First-principles data

1. Zn4BeO5 [P21]: r2SCAN magnetic moment 0.00 μB per formula unit
2. Lu2TeO6 [P42/mnm]: HSE06 magnetic moment 0.00 μB per formula unit